Simulation summary

CoPtPdNi5 (P4/mmm) by DFT-LDA (remark: another spin order may be lower) → total magnetic moment per formula unit 5.56 μB
3R-AgFeO2 by r2SCAN meta-GGA → net magnetic moment 0.00 μB per formula unit
Y2TaO5 (P42/m) by r2SCAN meta-GGA → magnetic moment 0.00 μB/formula unit
Mo2Sb3P2 (P4/mmm) by r2SCAN+rVV10 → M_tot per f.u. 0.00 μ_B
Fe2Pd8Au (C2/m) by r2SCAN meta-GGA → net moment 9.14 μB/formula unit
Y2Mg17 (R-3m) by r2SCAN meta-GGA → total spin moment per formula unit 0.00 μB
PaNb3O6 (R-3) by r2SCAN meta-GGA → magnetic moment per formula unit 0.00 μB
SrCo2Al9 (P6/mmm) by r2SCAN meta-GGA → M_tot per f.u. 0.00 μ_B
PbTeI6 (P-31c) by r2SCAN meta-GGA → net magnetic moment 0.00 μB/formula unit
RaCr(PO4)2 (C2/m) by r2SCAN+U → magnetic moment 2.00 μB/formula unit
Be5Ge2Si3N10 (P21) by r2SCAN meta-GGA → magnetic moment per formula unit 0.00 μB
NaFeBr4 (P-42c) by r2SCAN+U+rVV10 → magnetic moment 0.00 μB/formula unit